When Cd₄SbB₃O₁₀ (space group Cm, no. 8) is calculated with GGA-PBE, the unit cell volume is 458.2 Å³ and the number of formula units Z is 2. We ran rev-vdW-DF2 on CdCl2-type NiCl₂ and found that its unit cell volume (hexagonal axes, Z = 3) is 174.7 Å³ and its volume per atom is 19.41 Å³. We ran r2SCAN+rVV10 on Ba₂Pb (space group Pnma, no. 62) and found that its unit cell volume is 528.1 Å³ and its number of atoms in the cell is 12. We ran r²SCAN on NiCu₆ (space group R3̄m, no. 166) and found that its unit cell volume (hexagonal axes, 21 atoms) is 237.3 Å³ and its volume per atom is 11.30 Å³. We ran r²SCAN on PtCuBe₂ (space group Cmme, no. 67) and found that its unit cell volume is 170.9 Å³ and its number of atoms in the cell is 16. When Ni₂GaAl (space group P6₃/mmc, no. 194) is calculated with MACE-MPA-0 (machine-learned potential), the unit cell volume is 105.2 Å³ and the number of formula units Z is 2. We ran DFT-LDA on LaAlGe (space group I41md) and found that its unit cell volume is 269.0 Å³ and its number of atoms in the cell is 12. When K₃Ce₃MgSe₈ (space group R3̄m, no. 166) is calculated with r2SCAN+rVV10, the unit cell volume (hexagonal axes, 45 atoms) is 1389 Å³.